[r²SCAN+U] Cr2O(PO4) [C2/c]: magnetic moment = 0.00 μ_B/atom
[r²SCAN] KCaSb [F-43m]: volume per atom = 39.1 Å³ per atom
[r²SCAN] Mn3Ni8Cu2Ga3 [P4/mmm]: magnetic moment = 0.90 μ_B/atom
[PET-MAD-S 1.6+D3(BJ) (machine-learned potential)] magnesium germanium nitride (MgGeN2) [R-3m, rhombohedral], (0001)-plane biaxial strain: +3%: volume per atom = 9.7 Å³ per atom
[an independent-particle absorption spectrum (r²SCAN, shifted to HSE06's gap)] NaLuS2 [R-3m], gap: HSE06, wavelength: 589, thickness: 500: Abbe's number = 17.9
[GGA-PBE] Na2In2O3Se [Imm2, orthorhombic]: enthalpy of formation = -1.26 eV atom⁻¹
[r²SCAN] BaAg3(PO4)2 [C2/m, monoclinic]: volume per atom = 13.6 Å³ per atom
[LDA] Zn4TeSe3 [P-43m] (remark: doubtful): static k value = 10.8